When BaLaAuO4 (space group I4mm) is calculated with HSE06, the unit cell volume is 226.5 Å³ and the number of atoms in the cell is 14. We ran r²SCAN+D4 on SbAsO4 (space group P2_1/m) and found that its cell volume (Z = 2) is 177.4 Å³. We ran rVV10 on ZnSnO2 (space group Imma) and found that its unit cell volume (Z = 4) is 283.7 Å³ and its volume per atom is 17.73 Å³. When Cu2CdO4 (space group I4_1/a) is calculated with r²SCAN, the unit cell volume (28 atoms) is 301.0 Å³ and the volume per atom is 10.75 Å³. When ScMg2AlB8 (space group P6/mmm) is calculated with r²SCAN, the unit cell volume is 112.4 Å³ and the number of atoms in the cell is 12. When ScIr3B2 (space group P6/mmm) is calculated with GGA-PBE, the conventional cell volume is 78.30 Å³, the number of atoms in the cell is 6 and the volume per atom is 13.05 Å³. We ran GGA-PBE on HfTiSi4 (space group F222) and found that its unit cell volume is 368.0 Å³, its number of formula units Z is 4 and its volume per atom is 15.33 Å³. When TaVSi (space group P4/nmm) is calculated with r²SCAN, the cell volume is 87.06 Å³, the number of atoms in the cell is 6 and the volume per atom is 14.51 Å³. We ran PBE+D3(BJ) on ZrMo2O8 (space group P-3m1) and found that its unit cell volume (11 atoms) is 177.1 Å³ and its volume per atom is 16.10 Å³. We ran MEAM (force field) on NiAl5 (space group C2/m) and found that its unit-cell volume is 178.7 Å³, its number of formula units Z is 2 and its volume per atom is 14.90 Å³. When HfTi7Si8 (space group Cm) is calculated with r²SCAN, the cell volume is 481.9 Å³ and the number of formula units Z is 2. When Rb2ZnGeSe4 (space group I-42m) is calculated with BEEF-vdW, the conventional cell volume (Z = 2) is 488.8 Å³. When MgCdS2 (space group I-42d) is calculated with GGA-PBEsol, the unit cell volume is 377.7 Å³, the number of formula units Z is 4 and the volume per atom is 23.61 Å³. We ran r²SCAN+rVV10 on half-Heusler YPdBi (space group F-43m) and found that its conventional cell volume is 295.0 Å³ and its number of formula units Z is 4. We ran HSE06 on Pt8AgAu (space group P2/m) and found that its cell volume V (10 atoms) is 155.2 Å³. When SrRh2P2 (space group I4/mmm) is calculated with LDA, the unit cell volume is 174.0 Å³ and the number of atoms in the cell is 10. When BaFe2N2 (space group Cmmm) is calculated with r²SCAN, the unit cell volume (10 atoms) is 168.3 Å³. We ran revPBE on WVN2 (space group P3m1) and found that its unit cell volume (Z = 1) is 46.28 Å³ and its volume per atom is 11.57 Å³. When Zr3Sb2 (space group R-3m) is calculated with HSE06, the volume of the unit cell (hexagonal axes) is 745.7 Å³, the number of atoms in the cell is 30 and the volume per atom is 24.86 Å³. We ran GGA-PBE on MnFePtNi9 (space group P3m1) and found that its unit-cell volume (12 atoms) is 139.3 Å³. When Ba4SbTe2Br (space group I4/mmm) is calculated with WC, the volume of the conventional unit cell is 660.8 Å³ and the number of atoms in the cell is 16. We ran r²SCAN on TaTiN2 (space group P-62m) and found that its cell volume V is 122.8 Å³ and its number of atoms in the cell is 12. We ran r²SCAN on ZrCu2Si2 (space group I4/mmm) and found that its unit cell volume (10 atoms) is 142.4 Å³ and its volume per atom is 14.24 Å³. We ran GGA-PBEsol on FeB-type LaSi (space group Pnma) and found that its unit cell volume is 198.1 Å³ and its number of atoms in the cell is 8.